Computed values

With r2SCAN+rVV10, we obtain for In5Pb2Te2 (P4/nmm) a net magnetization of 0.00 μB per atom.
With r2SCAN, we obtain for Sn$_2$Zn$_2$SbP$_3$ (#5) an electronic contribution to the dielectric constant from r2SCAN of 12.45.
Calculations on Ba$_2$PI (#160) with PET-OMAD-S (machine-learned potential) (remark: without LO-TO splitting) yield a top zone-centre optical mode of 207 cm⁻¹.
With PBEsol, we obtain for Ba2TlVO6 (R-3) (on the lattice of Ba2TlNbO6) a calculated smallest valence-to-conduction band gap at the same k-point of 1.080 eV.
With r2SCAN, we obtain for ZnLa$_2$ (#12) a real part of the relative permittivity at 633 nm of -14 and an imaginary permittivity ε″ at 633 nm of 24.
Calculations on tetragonal GeO$_2$ (100) on a hexagonal SrCuAs (10$\bar{1}$0) substrate with r2SCAN+rVV10 yield a separation work of 0.571 J m⁻², a smallest cross-interface atomic separation of 1.98 Å and a dipole-induced potential shift at the interface of 1.48 eV.
With r2SCAN, we obtain for Al$_4$GaRhSc (#123) a size of the Al NMR quadrupolar coupling C$_Q$ of 14.5 MHz and a highest nuclear quadrupole resonance frequency of aluminum of 4.03 MHz.
Calculations on ZnLaSi (#194) with PBEsol yield a cell volume per atom of 21.7 A^3/atom.
Calculations on In$_3$Pt$_2$Mg$_4$ (#12) with r2SCAN yield a cell volume per atom of 20.0 A^3/atom.
With r2SCAN+rVV10, we obtain for the (11$\bar{2}$0) surface of Ga$_4$CdAs$_4$S (#160) a surface formation energy of 0.78 J m⁻².
Calculations on the (21-31) surface of ScNi3Cu2 (R3m) (no spin) with r2SCAN yield a surface formation energy of 2.14 J m⁻².
Calculations on HfZrRh4 (F-43m) with r2SCAN yield an E$_{form}$ of -0.64 eV per atom.
Calculations on SrTiSi2O7 (Cmcm) (+1.5% uniaxial strain along [001]) with GW (G0W0 from HSE06) yield a calculated band-gap energy of 7.34 eV.
With PBEsol, we obtain for CuLa$_3$Ge$_3$ (#44) (-1% isotropic strain within the (001) plane) a lowest q = 0 optical phonon frequency ν$_{opt}$ (minus sign if imaginary) of 53.43 cm⁻¹.
Calculations on a N antisite on the Zn site in WZnN$_2$ (#194) (equilibrated with the crystal's decomposition phases) with r2SCAN with HSE06 band edges yield a formation energy at the VBM for charge state -3 of 3.96 eV.
Calculations on NaSr3Be3(BO3)3F4 (R3m) (at 300 K) with r2SCAN yield a percentage ratio of third-order to harmonic forces under classical thermal sampling of 14, a percentage share of four-phonon interactions in the scattering of heat-conducting phonons of 18 and a percent of lattice heat conduction due to interband phonon tunneling of 30.
Calculations on RbBa2VF8 (P2/m) with r2SCAN+U yield a CBM effective mass of 15.00 m0.
With LDA (VWN), we obtain for BiSnO$_2$I (#107) a harmonic mean of the directional hole effective masses of 1.288 m0.
Calculations on monoclinic ZrPN3 (C2/c) with r2SCAN yield a vibrational Helmholtz energy A$_{vib}$ at 50 K of 95 meV per atom, a vibrational Helmholtz energy A$_{vib}$ at 100 K of 94 meV per atom, a vibrational Helmholtz energy A$_{vib}$ at 200 K of 89 meV per atom, a vibrational Helmholtz energy A$_{vib}$ at 298 K of 78 meV per atom, a vibrational Helmholtz energy A$_{vib}$ at 600 K of 14 meV per atom and a vibrational Helmholtz energy A$_{vib}$ at 1000 K of -122 meV per atom.
With r2SCAN+SOC, we obtain for La2FePdO6 (C2/m) a magnetic anisotropy constant K of 0.057 MJ/m³, a magnetocrystalline anisotropy energy of 0.045 meV per magnetic atom and a magnetic polarization J (spin only) of 0.37 T.
Calculations on Ba4Y3LuO10 (Cm) (-2% biaxial strain in the (010) plane) with PBEsol (remark: without LO-TO splitting) yield a top zone-centre optical mode of 692 cm⁻¹.
With HSE06, we obtain for LaAs$_2$P$_3$ (#11) a cell volume per atom of 22.2 A^3/atom.
Calculations on Be$_4$AuCu (#216) with r2SCAN yield a ⟨q$_{Bader}$⟩(Cu) of -0.16 e, a ⟨q$_{Bader}$⟩(Au) of -2.25 e and a ⟨q$_{Bader}$⟩(Be) of 1.45 e.
With r2SCAN, we obtain for GdDyO2(OH)2 (Pm) a CBM effective mass of 0.60 m0.